{"compound": "GaSb (gallium antimonide)", "space_group": "No. 119", "method": "r²SCAN", "cell volume V (Z = 2) [Å³]": 93.63}
{"compound": "Cs3MoF8", "space_group": "No. 36", "method": "r2SCAN+U", "conventional cell volume (Z = 4) [Å³]": 961.0, "volume per atom [Å³]": 20.02}
{"compound": "KN3 (potassium azide)", "space_group": "No. 166", "method": "PET-MAD-S 1.6 (machine-learned potential)", "volume of the unit cell (hexagonal axes, 12 atoms) [Å³]": 247.1}
{"compound": "RbKNaCl3", "space_group": "No. 11", "method": "r2SCAN+rVV10", "cell volume V (Z = 2) [Å³]": 351.0}
{"compound": "Mo2Nb3N5", "space_group": "No. 187", "method": "GGA-PBEsol", "cell volume V (10 atoms) [Å³]": 103.6}
{"compound": "In3GaO6", "space_group": "No. 146", "method": "PET-OMAD-S (machine-learned potential)", "unit-cell volume (hexagonal axes) [Å³]": 358.1, "number of formula units Z": 3}
{"compound": "GdS2 (gadolinium disulfide)", "space_group": "No. 14", "method": "r2SCAN+rVV10", "unit cell volume [Å³]": 245.4, "number of formula units Z": 4, "volume per atom [Å³]": 20.45}
{"compound": "delafossite copper aluminum oxide", "space_group": "No. 166", "method": "B3LYP", "volume of the unit cell (hexagonal axes) [Å³]": 122.5, "number of atoms in the cell": 12}
{"compound": "HgZnSeS", "space_group": "No. 160", "method": "HSE06+D3", "unit cell volume (hexagonal axes) [Å³]": 281.8, "number of formula units Z": 3, "volume per atom [Å³]": 23.48}
{"compound": "MgSn3", "space_group": "No. 123", "method": "PET-OMat-S (machine-learned potential)", "cell volume (Z = 1) [Å³]": 105.4}
{"compound": "IrPdGe", "space_group": "No. 189", "method": "SevenNet-l3i5 (machine-learned potential)", "cell volume V [Å³]": 138.9, "number of formula units Z": 3, "volume per atom [Å³]": 15.44}
{"compound": "Nd2Sc13Hf15N30", "space_group": "C2/m", "method": "r²SCAN", "volume of the unit cell (120 atoms) [Å³]": 1416}
{"compound": "AgVI3", "space_group": "No. 148", "method": "r2SCAN+U+rVV10", "cell volume V (hexagonal axes, 30 atoms) [Å³]": 958.8}
{"compound": "Sc2FeCuCo4C2", "space_group": "No. 139", "method": "rev-vdW-DF2", "unit cell volume (20 atoms) [Å³]": 222.3}
{"compound": "BeAg2SnTe4", "space_group": "No. 82", "method": "GGA-PBEsol", "cell volume (16 atoms) [Å³]": 468.9}
{"compound": "Li2Mn3VO8", "space_group": "No. 12", "method": "vdW-DF", "unit cell volume (Z = 2) [Å³]": 296.1}